Simulation summary

Task: estimate the r²SCAN with HSE06 band edges result for Eu on Zn's site in ZnGeAsP (space group Cc) (remark: further charges may be stable).
Answer: ZPL (e⁻ capture at q = +1) 1.26 eV, lattice reorganization energy λ (e⁻ capture, initial q = +1) 0.12 eV, mean phonon energy ħω for electron capture at q = +1 18 meV, S (Huang–Rhys, lower bound) for e⁻ capture at q = +1 6.5, classical energy barrier to non-radiative electron capture by the defect in charge state +1 2.77 eV and E_em (radiative e⁻ capture, initial charge +1) 1.14 eV

Task: estimate the r²SCAN+rVV10 with HSE06 band edges result for the O vacancy (Vac_O) in tetragonal VO(PO4) (space group P4/n) (site 2c at 0.25 0.25 0.75) (remark: further charges may be stable).
Answer: ZPL (e⁻ capture at q = +2) 1.72 eV, lattice reorganization energy λ (e⁻ capture, initial q = +2) 0.30 eV, mean phonon energy ħω for electron capture at q = +2 101 meV, classical energy barrier to non-radiative electron capture by the defect in charge state +2 1.70 eV, E_em (radiative e⁻ capture, initial charge +2) 1.42 eV and spectral width of the emission at T = 300 K (e⁻ capture, initial q = +2) 0.42 eV

Task: estimate the r²SCAN with HSE06 band edges result for the O vacancy (V_O) in monoclinic SrNb2O6 (site 4e at 0.25 0.14 0.37) (remark: further charges may be stable).
Answer: no-phonon line energy for hole trapping by the defect in charge state +1 4.08 eV, lattice relaxation energy for hole capture by the +1 charge state 0.71 eV, ⟨ħω⟩ (h⁺ capture, initial q = +1) 73 meV, lower-bound Huang-Rhys factor for capture of a hole by the defect with charge +1 9.8, classical barrier ΔE_b for non-radiative hole capture in the +1 charge state 3.99 eV and E_em (radiative h⁺ capture, initial charge +1) 3.37 eV

Q: What does r²SCAN with HSE06 band edges give for a B self-interstitial (B_i) in monoclinic Ca2B6O11 (space group P21/c) (remark: further charges may be stable)?
A: The ZPL (e⁻ capture at q = +3) is 4.47 eV, the lattice reorganization energy λ (e⁻ capture, initial q = +3) is 2.35 eV, the mean phonon energy ħω for electron capture at q = +3 is 74 meV, the S (Huang–Rhys, lower bound) for e⁻ capture at q = +3 is 31.7, the classical energy barrier to non-radiative electron capture by the defect in charge state +3 is 0.47 eV and the E_em (radiative e⁻ capture, initial charge +3) is 2.11 eV.

Q: What does r²SCAN with HSE06 band edges give for F on O's site in ZnSe2O5 (space group Pbcn) (site 4c at 0 0.43 0.25)?
A: The no-phonon line energy for hole trapping by the defect in charge state 0 is 2.47 eV, the lattice relaxation energy for hole capture by the 0 charge state is 1.41 eV, the ⟨ħω⟩ (h⁺ capture, initial q = 0) is 48 meV, the lower-bound Huang-Rhys factor for capture of a hole by the defect with charge 0 is 29.3, the classical barrier ΔE_b for non-radiative hole capture in the 0 charge state is 0.20 eV and the E_em (radiative h⁺ capture, initial charge 0) is 1.06 eV.

Task: estimate the r²SCAN with HSE06 band edges result for the Na vacancy (V_Na) in orthorhombic CsNaTiO3 (space group Cmcm) (remark: further charges may be stable).
Answer: ZPL (e⁻ capture at q = 0) 4.01 eV, lattice reorganization energy λ (e⁻ capture, initial q = 0) 1.49 eV, mean phonon energy ħω for electron capture at q = 0 60 meV, S (Huang–Rhys, lower bound) for e⁻ capture at q = 0 24.8, classical energy barrier to non-radiative electron capture by the defect in charge state 0 1.06 eV and E_em (radiative e⁻ capture, initial charge 0) 2.52 eV

Q: What does r²SCAN with HSE06 band edges give for F replacing O (F_O) in monoclinic RbBe2P3O10 (space group C2/c) (site 8f at 0.17 0.07 0.86)?
A: The no-phonon line energy for hole trapping by the defect in charge state -1 is 4.10 eV, the lattice relaxation energy for hole capture by the -1 charge state is 2.56 eV, the E_em (radiative h⁺ capture, initial charge -1) is 1.54 eV and the photoluminescence linewidth at 300 K for recombination of a valence-band hole with the defect in charge state -1 is 1.00 eV.

Task: estimate the r²SCAN with HSE06 band edges result for the vanadium vacancy (Vac_V) in monoclinic AlV3O9 (space group C2/c) (site 8f at 0.12 0.1 0.18) (remark: further charges may be stable).
Answer: ZPL (e⁻ capture at q = 0) 2.22 eV, lattice reorganization energy λ (e⁻ capture, initial q = 0) 0.68 eV, mean phonon energy ħω for electron capture at q = 0 90 meV, classical energy barrier to non-radiative electron capture by the defect in charge state 0 0.87 eV, E_em (radiative e⁻ capture, initial charge 0) 1.54 eV and spectral width of the emission at T = 300 K (e⁻ capture, initial q = 0) 0.60 eV

Q: What does r²SCAN+rVV10 with HSE06 band edges give for Sb on the In site (Sb_In) in tetragonal ordered In0.5Al0.5Sb (space group P-4m2) (remark: further charges may be stable)?
A: The no-phonon line energy for hole trapping by the defect in charge state 0 is 0.65 eV, the lattice relaxation energy for hole capture by the 0 charge state is 0.08 eV, the E_em (radiative h⁺ capture, initial charge 0) is 0.57 eV and the photoluminescence linewidth at 300 K for recombination of a valence-band hole with the defect in charge state 0 is 0.15 eV.

Q: What does r²SCAN+rVV10 with HSE06 band edges give for Ga on the In site (Ga_In) in orthorhombic InGaS3 (space group Cmc21)?
A: The ZPL (e⁻ capture at q = +1) is 2.52 eV, the lattice reorganization energy λ (e⁻ capture, initial q = +1) is 0.57 eV, the mean phonon energy ħω for electron capture at q = +1 is 24 meV, the S (Huang–Rhys, lower bound) for e⁻ capture at q = +1 is 24.2, the classical energy barrier to non-radiative electron capture by the defect in charge state +1 is 1.65 eV and the E_em (radiative e⁻ capture, initial charge +1) is 1.95 eV.

Task: estimate the r²SCAN+rVV10 with HSE06 band edges result for Ba on the Th site in BaThBr6 (space group No. 51) (remark: further charges may be stable).
Answer: ZPL (e⁻ capture at q = -1) 2.88 eV, lattice reorganization energy λ (e⁻ capture, initial q = -1) 0.90 eV, mean phonon energy ħω for electron capture at q = -1 19 meV, S (Huang–Rhys, lower bound) for e⁻ capture at q = -1 47.1, classical energy barrier to non-radiative electron capture by the defect in charge state -1 1.10 eV and E_em (radiative e⁻ capture, initial charge -1) 1.98 eV

Task: estimate the r²SCAN with HSE06 band edges result for the Y vacancy (V_Y) in Gd2S3-type Y2O3 (space group Pnma) (site 4c at 0.18 0.25 0.2) (remark: further charges may be stable).
Answer: ZPL (e⁻ capture at q = -2) 3.10 eV, lattice reorganization energy λ (e⁻ capture, initial q = -2) 1.28 eV, mean phonon energy ħω for electron capture at q = -2 52 meV, S (Huang–Rhys, lower bound) for e⁻ capture at q = -2 24.5, classical energy barrier to non-radiative electron capture by the defect in charge state -2 0.65 eV and E_em (radiative e⁻ capture, initial charge -2) 1.82 eV

Q: What does r²SCAN with HSE06 band edges give for N replacing O (N_O) in cubic Mg6SnO8 (space group Fm-3m) (site 24e at 0.24 0 0) (remark: The perfect crystal gains by a distortion that a defect or a carrier set off in another calculation, so it is probably unstable at 0 K, and these numbers are for the undistorted form)?
A: The ZPL (e⁻ capture at q = 0) is 3.10 eV.

Q: What does r²SCAN+rVV10 with HSE06 band edges give for Sn replacing Bi (Sn_Bi) in bismoclite (BiOCl) (remark: further charges may be stable)?
A: The no-phonon line energy for hole trapping by the defect in charge state -1 is 2.02 eV, the lattice relaxation energy for hole capture by the -1 charge state is 0.91 eV, the ⟨ħω⟩ (h⁺ capture, initial q = -1) is 37 meV, the lower-bound Huang-Rhys factor for capture of a hole by the defect with charge -1 is 24.3, the classical barrier ΔE_b for non-radiative hole capture in the -1 charge state is 0.34 eV and the E_em (radiative h⁺ capture, initial charge -1) is 1.11 eV.

Task: estimate the r²SCAN with HSE06 band edges result for Mn replacing Pb (Mn_Pb) in 4BS (Pb5O4(SO4)) (site 4e at 0.38 0.06 0.62) (remark: further charges may be stable).
Answer: ZPL (e⁻ capture at q = +1) 2.22 eV, lattice reorganization energy λ (e⁻ capture, initial q = +1) 1.30 eV, mean phonon energy ħω for electron capture at q = +1 59 meV, classical energy barrier to non-radiative electron capture by the defect in charge state +1 0.16 eV, E_em (radiative e⁻ capture, initial charge +1) 0.91 eV and spectral width of the emission at T = 300 K (e⁻ capture, initial q = +1) 0.72 eV

Task: estimate the r²SCAN with HSE06 band edges result for Sr vacancy in Sr3O(CO4) (space group I4/mcm) (site 8h at 0.18 0.68 0) (remark: further charges may be stable).
Answer: ZPL (e⁻ capture at q = -1) 5.32 eV, lattice reorganization energy λ (e⁻ capture, initial q = -1) 0.96 eV, mean phonon energy ħω for electron capture at q = -1 50 meV, S (Huang–Rhys, lower bound) for e⁻ capture at q = -1 19.0, classical energy barrier to non-radiative electron capture by the defect in charge state -1 4.99 eV and E_em (radiative e⁻ capture, initial charge -1) 4.37 eV

Q: What does r²SCAN with HSE06 band edges give for Nb replacing Ti (Nb_Ti) in triclinic ordered Hf0.75Ti0.25O2 (space group P-1) (remark: further charges may be stable)?
A: The no-phonon line energy for hole trapping by the defect in charge state 0 is 3.66 eV.

Q: What does r²SCAN with HSE06 band edges give for H vacancy in CaB12H12 (space group C2/c) (site 8f at 0.23 0.46 0.4) (remark: further charges may be stable)?
A: The ZPL (e⁻ capture at q = +1) is 3.77 eV, the lattice reorganization energy λ (e⁻ capture, initial q = +1) is 0.91 eV, the mean phonon energy ħω for electron capture at q = +1 is 87 meV, the classical energy barrier to non-radiative electron capture by the defect in charge state +1 is 2.25 eV, the E_em (radiative e⁻ capture, initial charge +1) is 2.86 eV and the spectral width of the emission at T = 300 K (e⁻ capture, initial q = +1) is 0.69 eV.

Task: estimate the r²SCAN with HSE06 band edges result for interstitial Pt (Pt_i) in cubic diamond (C).
Answer: no-phonon line energy for hole trapping by the defect in charge state -1 3.51 eV

Q: What does r²SCAN with HSE06 band edges give for Zr on La's site in La4Si2O7S3 (space group I41/amd) (site 16h at 0 0.01 0.34) (remark: further charges may be stable)?
A: The no-phonon line energy for hole trapping by the defect in charge state 0 is 2.76 eV, the lattice relaxation energy for hole capture by the 0 charge state is 0.99 eV, the ⟨ħω⟩ (h⁺ capture, initial q = 0) is 29 meV, the lower-bound Huang-Rhys factor for capture of a hole by the defect with charge 0 is 33.5, the classical barrier ΔE_b for non-radiative hole capture in the 0 charge state is 0.80 eV and the E_em (radiative h⁺ capture, initial charge 0) is 1.78 eV.

Q: What does r²SCAN with HSE06 band edges give for a Sc self-interstitial (Sc_i) in cubic CaSc2O4 (space group Fd-3m) (remark: further charges may be stable)?
A: The no-phonon line energy for hole trapping by the defect in charge state +2 is 4.57 eV, the lattice relaxation energy for hole capture by the +2 charge state is 0.96 eV, the ⟨ħω⟩ (h⁺ capture, initial q = +2) is 65 meV, the lower-bound Huang-Rhys factor for capture of a hole by the defect with charge +2 is 14.7, the classical barrier ΔE_b for non-radiative hole capture in the +2 charge state is 3.39 eV and the E_em (radiative h⁺ capture, initial charge +2) is 3.61 eV.

Task: estimate the r²SCAN+rVV10 with HSE06 band edges result for S on N's site in PbC12N4H10Br2 (space group P-1) (site 2i at 0.49 0.56 0.47) (remark: further charges may be stable).
Answer: ZPL (e⁻ capture at q = +1) 1.83 eV, lattice reorganization energy λ (e⁻ capture, initial q = +1) 0.36 eV, mean phonon energy ħω for electron capture at q = +1 91 meV, classical energy barrier to non-radiative electron capture by the defect in charge state +1 1.50 eV and E_em (radiative e⁻ capture, initial charge +1) 1.47 eV

Q: What does r²SCAN with HSE06 band edges give for O vacancy in Na2PdO2 (space group Immm)?
A: The no-phonon line energy for hole trapping by the defect in charge state -1 is 2.34 eV, the lattice relaxation energy for hole capture by the -1 charge state is 0.59 eV, the ⟨ħω⟩ (h⁺ capture, initial q = -1) is 48 meV, the lower-bound Huang-Rhys factor for capture of a hole by the defect with charge -1 is 12.1, the classical barrier ΔE_b for non-radiative hole capture in the -1 charge state is 1.31 eV and the E_em (radiative h⁺ capture, initial charge -1) is 1.75 eV.

Q: What does r²SCAN+rVV10 with HSE06 band edges give for Te on the Al site (Te_Al) in defect chalcopyrite ZnAl2Te4 (site 2b at 0 0 0.5) (remark: further charges may be stable)?
A: The no-phonon line energy for hole trapping by the defect in charge state -1 is 1.30 eV, the lattice relaxation energy for hole capture by the -1 charge state is 0.23 eV, the ⟨ħω⟩ (h⁺ capture, initial q = -1) is 21 meV, the lower-bound Huang-Rhys factor for capture of a hole by the defect with charge -1 is 10.9, the classical barrier ΔE_b for non-radiative hole capture in the -1 charge state is 1.24 eV and the E_em (radiative h⁺ capture, initial charge -1) is 1.07 eV.